Calculated properties

formula  symmetry  case  theory  remark  result
CaZnMnF6  P-31c  -  r2SCAN+U  -  elastic modulus c11 146 GPa; elastic modulus c12 80.8 GPa; elastic modulus c13 70.7 GPa; elastic modulus c33 83.5 GPa; elastic modulus c44 45.2 GPa; elastic modulus c15 -1.2 GPa
Sr8P5Se  I-4, #82  -  r2SCAN+rVV10  -  elastic modulus c11 92.7 GPa; elastic modulus c12 20.1 GPa; elastic modulus c13 20.2 GPa; elastic modulus c33 93.5 GPa; elastic modulus c44 21.2 GPa; elastic modulus c66 20.9 GPa
ScCuSrS3  Cmcm, #63  temp. 300 K  r²SCAN  -  third- to second-order force ratio F_3/F_2 in percent at classical thermal displacements 21; four-phonon share of heat-carrying phonon scattering in per cent 11; percentage of κ_lat carried by phonon coherences 7
MoMn2Ba3O9  P-3m1, #164  -  r2SCAN+U  -  elastic modulus c11 260 GPa; elastic modulus c12 92.2 GPa; elastic modulus c13 73.9 GPa; elastic modulus c33 277 GPa; elastic modulus c44 65.0 GPa; elastic modulus c14 25.0 GPa
monolayer WS2 on Rh(110)  -  -  r2SCAN+rVV10  -  work of adhesion W_adh for rigid separation 1.81 J m-2; interlayer distance 2.15 Å; work function Φ of the contact 4.47 eV
AlGaHf  Imma, #74  -  r²SCAN  -  Hf-5d N(E_F) per eV per Hf atom 0.51; Ga-4s N(E_F) per eV per Ga atom 0.013; Ga-4p N(E_F) per eV per Ga atom 0.036; Al-3p N(E_F) per eV per Al atom 0.024
junction between Hg0.0625Zn0.9375S0.6875Te0.3125 and MgS (substrate: GaAs(001))  -  -  HSE06+SOC  -  conduction band step from the first layer to the second layer 0.582 eV; valence band step from the second layer to the first layer 2.032 eV; calculated band gap of the first layer 1.919 eV; calculated band gap of the second layer 4.534 eV
Cu6YO8  Fm-3m, #225  -  r²SCAN  -  imaginary part of the interband dielectric function at 3 eV 4.4; imaginary part of the interband dielectric function at 5 eV 2.7
2H-WSe2  P63/mmc  Mo on W's site next to a vacancy of Se  HSE06  -  acceptor level (-/0) above E_v 0.93 eV; acceptor level (-/0) below E_c 0.52 eV
Pd9CuAg2  P4/mmm  -  r2SCAN+SOC  -  magnetic anisotropy energy (MAE) 0.0002 meV per magnetic atom; net spin magnetization 0.06 T
NpSeO5  P2_1/m, #11  freestanding sheet, layer count 2  r2SCAN+D3(BJ)  doubtful  cleaving energy 0.45 J m-2
PdTa2Se4S2  C2/m, #12  -  r2SCAN+rVV10  -  formation enthalpy -0.85 eV atom⁻¹
C11H10F2O2  P-1  -  r2SCAN+rVV10  -  B_0 12 GPa
Mo4Bi2LiRbO16  C2/c, #15  -  r²SCAN  -  hull distance 0.0 meV per atom; energy of cohesion 5.17 eV atom⁻¹; density 5.66 g cm⁻³; formation energy with SOC -2.002 eV atom⁻¹
IrLaP  I4_1md, #109  -  r²SCAN  -  mean La on-site force constant 94 N/m; mean Ir on-site force constant 114 N/m; mean P on-site force constant 138 N/m
IrTaTi2  Ama2, #40  -  r²SCAN  metallic, and in good metals electrons carry most of the heat  Pugh's ductility index (B/G) 2.67; speed of longitudinal sound waves 5.03 km/s; transverse speed of sound 2.52 km/s; average sound speed v_avg 2.82 km/s; T_Debye 334 K; κ_L,min 0.88 W m-1 K-1
Mg2Ge3O8  C2/m, #12  magnesium vacancy (V(Mg))  r2SCAN with HSE06 band edges  -  spectral width of the emission at T = 300 K (e⁻ capture, initial q = -1) 0.74 eV
Zr4PdZn  P4/mmm  -  BLYP  -  average DOS within approximately ±0.2 eV of the Fermi level 0.695 states/eV per atom
SrHg (110) [Pm-3m] covered by NbC (100) [Fm-3m], coincidence cell 2  -  -  r2SCAN+rVV10  -  interfacial work of separation 1.45 J m-2; smallest cross-interface atomic separation 2.51 Å; contact potential 0.757 eV
Pt6BaB4  P-3m1, #164  -  r²SCAN  -  average Bader volume of Ba 25.5 Å^3; average Bader volume of Pt 20.4 Å^3; average Bader volume of B 6.9 Å^3
SrCa2P2O8  R-3, #148  -  G0W0@r2SCAN (with r2SCAN's spin-orbit coupling added)  -  calculated minimum direct band gap (G0W0+SOC) 9.22 eV; calculated direct QP gap minus fundamental QP gap (G_0W_0, SOC included) 0.35 eV
ZnRb2O2  Ibam, #72  -  r²SCAN  doubtful  hole effective mass (harmonic mean over directions) 5.592 m_0
NaRh2P4O14  P-1, #2  -  r²SCAN  -  Rh 4d electron count per atom (filled states) 7.1; rhodium 4d band centre (filled states only, Fermi level at zero) -2.73 eV; P 3p electron count per atom (filled states) 1.1; phosphorus 3p band centre (filled states only, Fermi level at zero) -6.69 eV; O 2p electron count per atom (filled states) 5.0; oxygen 2p band centre (filled states only, Fermi level at zero) -4.39 eV
ZrSn2O6  P-31m  electrons  HSE06+SOC  -  thermoelectric power at 600 K and a carrier density of 1e+18 cm⁻³ -469 μV/K; thermoelectric power at 600 K and a carrier density of 1e+19 cm⁻³ -276 μV/K; thermoelectric power at 600 K and a carrier density of 1e+20 cm⁻³ -123 μV/K; thermoelectric power at 600 K and a carrier density of 1e+21 cm⁻³ -110 μV/K
Ni2Sc6Sb  Immm, #71  -  r²SCAN  -  density of states at the Fermi level 0.76 per eV per atom
SnAuLa3S7  P6_3, #173  -  r²SCAN  signs depend on the cell's orientation  second-order nonlinear coefficient d31 -8.10 pm/V; second-order nonlinear coefficient d33 1.60 pm/V
Ni6CrP  P4/mmm, #123  -  MACE-MPA-0 (machine-learned potential)  -  lowest ω_opt(Γ) (< 0 if imaginary) 75.84 1/cm
TiFeF6  Immm, #71  -  HSE06  -  maximum magnitude of the atomic-sphere moment μ(Fe) 3.51 μB
ZnCuNiY  R3m, #160  -  r²SCAN  -  lowest ω_opt(Γ) (< 0 if imaginary) 95.11 1/cm
cobalt monoboride  Pnma, #62  (210) facet  r²SCAN  on (210), O next to B and Co, H to Co  final-state energy for H2O dissociation onto adjacent sites (r2SCAN) -0.63 eV
Pb6CdSTe6  R3m  -1.5% biaxial strain in the (0001) plane  r²SCAN  -  energy difference ΔE with respect to the unstrained lattice 3.119 meV per atom; mean in-plane normal stress in the tension-positive convention -1.037 GPa
Fe14B3F51  R3, #146  -  r2SCAN+U  -  formation enthalpy -2.67 eV atom⁻¹